Simulation summary

Cu2CrS4 (I-42m) by PBEsol+DMFT → largest lasting moment of a d shell in the paramagnet 0.000 μB, largest instantaneous moment of a d shell 1.820 μB
Mg3ZnO4 (Pm-3m) by r2SCAN meta-GGA → computed band gap 3.04 eV
SrMgF4 (Cmc21) by HSE06 hybrid DFT → computed least direct gap 9.25 eV
Ba2HfZrO6 (Fm-3m) by GGA-PBEsol → computed widest gap near the Fermi level 3.342 eV, computed gap between filled and empty levels 3.342 eV
ScHfSi2 (Amm2) by r2SCAN meta-GGA → reflectance (450 nm) 48 %, reflectance (550 nm) 44 %, reflectance (633 nm) 46 %, reflectance (650 nm) 46 %
CuFeIBr3 (P1) by r2SCAN+U+rVV10 → mean Bader charge (Cu) 0.56 e, mean Bader charge (Fe) 1.30 e, mean Bader charge (I) -0.34 e, mean Bader charge (Br) -0.51 e
GdAlNb2O6 (C2), (10-2) slab by r2SCAN meta-GGA → work function 3.82 eV
YCrMoN4 (Imm2) by r2SCAN meta-GGA → density 5.98 g/cm³, energy above competing phases 116 meV/atom, cohesive energy 5.55 eV/atom, states at Fermi level 0.08 per eV per atom
scheelite-type strontium molybdate by HSEsol → electronic permittivity 3.38
MoPd9Ag2 (P4/mmm) by r2SCAN meta-GGA → nearest neighbours (Mo–Pd) 2.71 Å, nearest neighbours (Pd–Pd) 2.71 Å, nearest neighbours (Pd–Ag) 2.78 Å
ScHfAl4 (F-43m) by r2SCAN meta-GGA → formation energy -0.52 eV per atom
Fe5Pt (Cmmm) by r2SCAN meta-GGA → lowest optical phonon at the zone centre (negative if imaginary) 133.4 cm⁻¹
Ta2O5 (Cmcm) by r2SCAN meta-GGA → electron density of states mass 1.7 m_e, effective density of conduction states at 300 K 5.4e+19 per cm³, distance to the next conduction band 0.12 eV, hole mass 1.8 m_e, hole density of states mass 2.8 m_e, effective density of valence states at 300 K 1.2e+20 per cm³
MgZn (Cmcm) by MS0 → density of states within about 0.2 eV of the Fermi level 0.305 states/eV per atom, mean Fermi velocity 10.23 10⁵ m/s
SbSeCl (C2) by rVV10 → density 4.449 g/cm³, mean distance to the nearest neighbour 2.727 Å, lattice constant a 12.07 Å, lattice constant b 8.270 Å, lattice constant c 9.273 Å, β of the conventional cell 130.4 °
Ca2AsI (R-3m) by HSE06 hybrid DFT → electronic permittivity 5.56, refractive index 2.36, birefringence 0.076, reflectance below the gap 0.163, electronic polarisability 17.5 Å³ per formula unit